Computed values

Q: What does HSE06 give for ThBaRb2O4 [No. 10]?
A: The computed band gap E_g is 4.08 eV.

Q: What does HSE06 give for PbCdSnSe3 [P3m1] (on the lattice of PbCdSnS3) (remark: doubtful)?
A: The computed band gap E_g is 0.33 eV.

Q: What does HSE06 give for PuMnTlSe3 [No. 63]?
A: The computed band gap E_g is 2.37 eV.

Task: estimate the HSE06 result for LiK2AgO2 [I4/mmm].
Answer: computed band gap E_g 3.05 eV